Q: What does r2SCAN give for HgMg2S2Se (space group R3m)?
A: The unit cell volume (hexagonal axes, 18 atoms) is 447.9 Å³.

Task: estimate the r2SCAN+U+rVV10 result for Ni4MnRe2As4TeO26 (space group P-1).
Answer: unit cell volume (76 atoms) 839.0 Å³ and volume per atom 11.04 Å³